First-principles data

- La2MgFeO6 (space group C2/m): r²SCAN+U shifted to the HSE06 gap refractive index at 589 nm in a direction 54° from the a axis 2.21, refractive index at 589 nm in a direction 13° from the b axis 2.53, RI at 589 nm (25° from the c axis) 2.64
- Ge1 Na8 O18 Si6 (space group R-3m): r²SCAN shifted to the HSE06 gap ordinary-ray index of refraction at a wavelength of 589 nm 1.58, refractive index n in the crystallographic c direction at λ = 589 nm 1.59
- Tl₃ErI₆ (thallium erbium iodide) (space group C2): r²SCAN+rVV10 shifted to the HSE06 gap RI at 589 nm (35° from the c axis) 2.25, refractive index at 589 nm in a direction 12° from the a axis 2.35, index of refraction for b-polarized light (589 nm) 2.38
- Cs₄U₂V₂O₁₃ (cesium uranium vanadium oxide) (space group Pmmn): r²SCAN shifted to the HSE06 gap refractive index na at 589 nm 1.93, index of refraction for b-polarized light (589 nm) 1.86, refractive index n in the crystallographic c direction at λ = 589 nm 1.91
- MgCd4Se5 (space group R3m): r²SCAN+rVV10 shifted to the HSE06 gap ordinary-ray index of refraction at a wavelength of 589 nm 2.65, refractive index n in the crystallographic c direction at λ = 589 nm 2.66
- K3 O6 Se2 Tl1 (space group P-3): r²SCAN shifted to the HSE06 gap ordinary-ray index of refraction at a wavelength of 589 nm 1.88, refractive index n in the crystallographic c direction at λ = 589 nm 1.76
- MgMnTe4 (space group P21/c): r²SCAN+rVV10 shifted to the HSE06 gap refractive index at 589 nm in a direction 26° from the a axis 3.70, RI at 589 nm (27° from the c axis) 3.98, index of refraction for b-polarized light (589 nm) 4.05
- C10H14Cd2Cl4CuN4O8 (space group P-1): r²SCAN+rVV10 shifted to the HSE06 gap RI at 589 nm (58° from the c axis) 1.52, RI at 589 nm (34° from the c axis) 1.75, refractive index at 589 nm in a direction 45° from the a axis 1.79